Simulation summary

With DFT (r2SCAN), we obtain for Th7Ru3 (P63mc, #186) a density of states at the Fermi energy of 0.92 per eV per atom.
With r2SCAN+rVV10 shifted to the HSE06 gap, we obtain for Li3YTe3 (R-3, #148) a refractive index at 589 nm (E ⊥ c) of 2.67 and a refractive index at 589 nm for light polarized along c of 2.70.
With r2SCAN+rVV10, we obtain for Rb2Na2SeS (P4mm, #99) a K/G of 1.99, a speed of longitudinal sound waves of 3.60 km/s, a sound velocity vT (shear mode) of 1.97 km/s, a mean sound speed of 2.20 km/s, a Debye temperature θD of 214 K and a minimum lattice thermal conductivity κ_min of 0.45 W m⁻¹ K⁻¹.
Calculations on CsYIn2I6 (R3) with r2SCAN+rVV10 yield a n(I 5p) per atom summed over filled states of 5.4 and an I 5p-band center vs. VBM (occupied states) of -2.45 eV.
Calculations on CuPd5Te8 (F-43m, #216) with r2SCAN+rVV10 yield a nearest-neighbour bond length d(Cu–Te) of 2.55 Å and a nearest-neighbour bond length d(Pd–Te) of 2.60 Å.
Calculations on Hf2ZrTiN2 (Pm) (1 + 1 superlattice) with DFT (r2SCAN) yield an average DOS within approximately ±0.4 eV of the Fermi level of 0.671 states/eV per atom.
Calculations on Mg2ZrCu (I4/mmm) with TM (remark: doubtful: it includes the strain energy of another functional's geometry) yield a formation energy per atom of -0.06 eV/atom.
Calculations on Ba2ZnSn7 (P-4m2, #115) with DFT (r2SCAN) yield a (ρλ)_max (worst transport axis) of 150 ×10⁻¹⁶ Ω m².